Calculated properties

| compound | theory | remark | vibrational entropy (300 K) [k_B per atom] | zero-point energy [meV/atom] |
|---|---|---|---|---|
| amorphous Si0.66Al0.34O1.544N0.191 | r2SCAN+rVV10 | a learned potential made the glass | 1.62 | 101 |